First-principles data

| crystal | space group | functional | remark | result |
|---|---|---|---|---|
| boron antimonide | No. 136 | SOGGA | - | unit-cell volume (Z = 4) 149.8 Å³ |
| Co2NiGe2 | R3m | PET-OMat-S (machine-learned potential) | - | unit-cell volume (hexagonal axes, 15 atoms) 182.9 Å³; volume per atom 12.20 Å³ |
| LaO2 | No. 225 | SevenNet-l3i5 (machine-learned potential) | - | unit-cell volume 191.2 Å³; number of formula units Z 4 |
| Sc8BiSbTe6 | No. 42 | r2SCAN meta-GGA | - | unit-cell volume (Z = 4) 1669 Å³ |
| CdIn4Sb4S | No. 160 | r2SCAN meta-GGA | - | unit-cell volume (hexagonal axes, 30 atoms) 1002 Å³ |
| strontium titanium trioxide | No. 194 | r2SCAN meta-GGA | - | unit-cell volume 370.0 Å³; number of formula units Z 6 |
| Hf2Ta2O9 | No. 2 | r2SCAN meta-GGA | - | unit-cell volume 151.2 Å³; number of atoms in the cell 13 |
| RuPtNiSi6 | P3m1 | PW91 | - | unit-cell volume (9 atoms) 136.0 Å³; volume per atom 15.11 Å³ |
| TiV5 | No. 65 | HSE06 hybrid DFT | - | unit-cell volume 164.8 Å³; number of atoms in the cell 12; volume per atom 13.73 Å³ |
| YNi2Be3 | P6/mmm | r2SCAN meta-GGA | - | unit-cell volume (6 atoms) 73.20 Å³ |
| BaAl2ZrO6 | No. 155 | SevenNet-l3i5+D3(BJ) (machine-learned potential) | - | unit-cell volume (hexagonal axes) 326.5 Å³; number of atoms in the cell 30 |
| Sc2Ni2Si | No. 71 | DFT (PBEsol) | - | unit-cell volume (Z = 2) 149.9 Å³; volume per atom 14.99 Å³ |
| L10 NiFe | P4/mmm | DFT (PBE) | - | unit-cell volume 22.57 Å³; number of formula units Z 1 |
| CdI2-type stannic selenide | - | PBE+D3(BJ) | - | unit-cell volume (3 atoms) 76.74 Å³ |
| AuBiOTe | No. 67 | DFT (PBEsol) | - | unit-cell volume 339.3 Å³; number of atoms in the cell 16 |
| antiperovskite Ca3SnO | - | CHGNet 0.3.0 (machine-learned potential) | - | unit-cell volume (5 atoms) 115.0 Å³ |
| MnClF | No. 14 | r2SCAN+U | - | unit-cell volume 206.6 Å³; number of formula units Z 4; volume per atom 17.22 Å³ |
| Cu5In4Sn | No. 8 | DFT (PBEsol) | - | unit-cell volume (Z = 2) 351.7 Å³ |
| Mg7Si4O14(OH)2 | No. 5 | BEEF-vdW | - | unit-cell volume (58 atoms) 562.6 Å³ |
| barium manganese trioxide | No. 186 | MACE-MPA-0 (machine-learned potential) | not the ground state | unit-cell volume (Z = 2) 146.3 Å³ |
| Ti3Pt3Ge2C | No. 119 | r2SCAN meta-GGA | - | unit-cell volume 296.2 Å³; number of atoms in the cell 18 |
| LaYGa2O6 | No. 155 | DFT-LDA | - | unit-cell volume (hexagonal axes) 334.1 Å³; number of atoms in the cell 30 |
| B2 ZrRu | - | PET-OMAD-S (machine-learned potential) | - | unit-cell volume 33.68 Å³; number of formula units Z 1; volume per atom 16.84 Å³ |
| CuInZrTe2S | No. 63 | r2SCAN meta-GGA | - | unit-cell volume (Z = 4) 600.7 Å³ |
| Ca2NI | No. 166 | DFT (PBEsol) | - | unit-cell volume (hexagonal axes, Z = 3) 265.1 Å³ |
| TaAgZn2 | No. 99 | DFT-LDA | - | unit-cell volume 59.41 Å³; number of atoms in the cell 4 |
| magnesium metaphosphate | No. 162 | MACE-MPA-0 (machine-learned potential) | - | unit-cell volume 79.71 Å³; number of atoms in the cell 9 |
| full-Heusler MnCo2Si | - | DFT (PBEsol) | - | unit-cell volume 173.4 Å³; number of formula units Z 4 |
| kyanite (Al2SiO5) | P-1 | r2SCAN meta-GGA | - | unit-cell volume (32 atoms) 293.1 Å³; volume per atom 9.160 Å³ |
| C9H10As2 | No. 4 | rVV10 | - | unit-cell volume 477.0 Å³; number of atoms in the cell 42; volume per atom 11.36 Å³ |
| Mg2SeI2 | No. 164 | rVV10 | - | unit-cell volume 144.5 Å³; number of formula units Z 1; volume per atom 28.89 Å³ |
| AlB2-type zirconium boride | No. 191 | optB86b-vdW | - | unit-cell volume 30.71 Å³; number of atoms in the cell 3; volume per atom 10.24 Å³ |